First-principles data

Calculations on SrAu2O4 (I41/a) with DFT (PBE) yield a unit cell volume (28 atoms) of 406.8 Å³.
With DFT (PBEsol), we obtain for MgNbGa2 (P4/mmm) a unit cell volume (Z = 1) of 64.81 Å³ and a volume per atom of 16.20 Å³.